Simulation summary

Task: estimate the r2SCAN+rVV10 result for the (120) facet of Na3PO4 (#31).
Answer: surface energy 0.55 J/m2

Task: estimate the r²SCAN result for ZrPd3/ZnO (0001).
Answer: interface energy 0.60 J/m²

Q: What does r²SCAN give for Ba2Ir2InSn3 (#8)?
A: The resistivity times mean free path along worst axis is 30.3 ×10⁻¹⁶ Ω m².

Task: estimate the r2SCAN+rVV10 result for MgAu4Bi5 (C2/m).
Answer: permittivity at 633 nm (ε1) -8.8 and permittivity at 633 nm (ε2) 27